Calculated properties

crystal; symmetry; case; functional; calculated electronic band gap of the bands employed [eV]
FNTi; Pmmn; temperature: 300, carriers: electrons, doping: 19; r2SCAN's bands with HSE06's correction to the gap (without spin-orbit coupling); 1.75